Computed values

orthorhombic titanium ditelluride (space group Pbcn) / r²SCAN+SOC / density of states within about 0.4 eV of the Fermi level 0.585 states/eV per atom
monoclinic Ba<sub>2</sub>O<sub>6</sub>RhSr (space group C2/m) / r2SCAN meta-GGA / net magnetic moment 0.00 μB/atom
Li6UTi2N6 (space group P-31m) / r2SCAN meta-GGA / calculated band gap 0.00 eV
NiRhGaAl (space group Pmmm) / r2SCAN meta-GGA / electrons per atom (filled shells, Ni 3d) 8.9 / band centre from the Fermi level (filled shells, Ni 3d) -2.35 eV / electrons per atom (filled shells, Rh 4d) 8.5 / band centre from the Fermi level (filled shells, Rh 4d) -3.44 eV / electrons per atom (filled shells, Ga 4s) 1.0 / band centre from the Fermi level (filled shells, Ga 4s) -8.27 eV